Simulation summary

Within r²SCAN, ScInF6 (#225) is found to have a lowest optical phonon frequency at Γ (imaginary shown as negative) of -32.72 cm-1.

Within r²SCAN, Pr2Zn5Sn (#63) is found to have a V_zz(Sn) of -5.96 ×10²¹ V/m² and an EFG asymmetry (Sn) of 0.35.

Mg3Ag2Al (#123) was studied in r²SCAN, where its number of electrons in occupied 4d states per Ag atom equals 9.9, its centre of gravity of the occupied Ag 4d states with respect to the Fermi energy equals -5.49 eV, its number of electrons in occupied 3p states per Al atom equals 3.1 and its centre of gravity of the occupied Al 3p states with respect to the Fermi energy equals -3.04 eV.

CsRbNaBP2 (#12) was studied in r2SCAN+rVV10, where its hull distance equals 6 meV atom⁻¹, its cohesive energy of the solid equals 3.23 eV/atom and its mass density equals 2.89 g cm⁻³.

Within r²SCAN, Sc2ON (#129) is found to have a mass density of 4.45 g cm⁻³, an energy relative to competing phases of 40 meV atom⁻¹, a cohesive energy of the solid of 6.65 eV/atom and a Fermi-level density of states of 0.26 per eV per atom.

Within PBEsol, a neutral Ru monovacancy in RuRh3 (#139) (32-atom cell, Rh-rich) is found to have an E_form of 1.96 eV.

SnPbSi2O8 (#12) was studied in r²SCAN, where its mean distance d_avg of the 6 nearest atoms from the Pb site equals 2.128 Å.

Within r2SCAN, against HSE06's band edges, a Nb substitutional on Mo in orthorhombic yttrium molybdate (#60) is found to have a min(E_T − E_V, E_C − E_T) for the deepest defect level of 2.06 eV and an energy of the defect's acceptor level (E_VBM = 0) of 2.06 eV.

Within HSE06, Sr2ScTiO6 (#12) is found to have a theoretical energy gap of 0.00 eV.

Within PBEsol, BaSbH (#1) is found to have a bulk modulus K of 31 GPa.

Within r2SCAN+rVV10, amorphous As7S69Se24 (remark: a learned potential made the glass) is found to have a ρ of 2.72 g cm⁻³.

Within r2SCAN+rVV10, hexagonal C (0001) grown on cubic RbAu (110) (remark: this method failed a lab check: work of separation) is found to have an ideal work of separation of 0.337 J/m2.

P4/mmm MnPt(001) on Pm-3m CsCl(100) was studied in r2SCAN+rVV10, where its shortest interatomic distance across the interface equals 2.62 Å.

InGa4PAs4 (R3m) (at 2 GPa) was studied in PET-OMat-S+D3(BJ) (machine-learned potential), where its lowest optical phonon frequency at Γ (imaginary shown as negative) equals 30.03 cm-1.

Rb2Zn(SO4)2·6H2O (#14) was studied in r²SCAN, where its Bader volume averaged over Rb sites equals 27.0 Å3, its Bader volume averaged over Zn sites equals 8.9 Å3, its Bader volume averaged over H sites equals 1.7 Å3, its Bader volume averaged over S sites equals 3.6 Å3 and its Bader volume averaged over O sites equals 17.6 Å3.

Ni2Be3B (#166) was studied in r²SCAN, where its net spin moment equals 0.00 μB per atom.